Ge2Si3 in R3m, rhombohedral
functional: GFN1-xTB (tight binding)
unit-cell volume (hexagonal axes, 30 atoms): 687.6 Å³

Nb2TiMo4 in R3m
functional: DFT-PBEsol
unit cell volume (hexagonal axes, Z = 3): 333.3 Å³

MgCu2 in P63/mmc
functional: DFT-PBEsol
cell volume V: 166.9 Å³
number of atoms in the cell: 12

TaMo2W3Al2 in C2, monoclinic
functional: DFT-PBEsol
unit-cell volume: 246.4 Å³
number of formula units Z: 2

HfCoB3 in Cmcm, orthorhombic
functional: DFT-PBEsol
conventional cell volume (20 atoms): 179.3 Å³

Ta4TiC5 in Immm, orthorhombic
functional: DFT-r2SCAN
unit-cell volume: 219.4 Å³
number of formula units Z: 2

K3Na3Bi2 in P-3m1, trigonal
functional: r2SCAN+rVV10
volume of the unit cell: 582.4 Å³
number of formula units Z: 2

molybdenum in Cccm, orthorhombic
functional: DFT-PBEsol
volume of the unit cell (12 atoms): 188.4 Å³

Sr2GeI6 in R-3m, rhombohedral
functional: optB88-vdW
unit cell volume (hexagonal axes, Z = 3): 1099 Å³
volume per atom: 40.70 Å³

β-Ag2Te in P21/c
functional: B3LYP
cell volume V: 366.2 Å³
number of formula units Z: 4

Fr3TiF6 in Immm, orthorhombic
functional: r2SCAN+U
unit cell volume (20 atoms): 458.2 Å³

Zn2SnSiO6 in R3
functional: rigid-ion Morse (force field)
cell volume (hexagonal axes): 303.8 Å³
number of atoms in the cell: 30
volume per atom: 10.13 Å³